DFT results

Y16AlSi11 in P-4, dilute Al solute by LDA => heat of solution of the dopant -0.10 eV, heat of solution of the dopant at saturation 0.62 eV, change of volume by one atom of the dopant 4.4 Å³, binding energy of the dopant with a vacancy 0.14 eV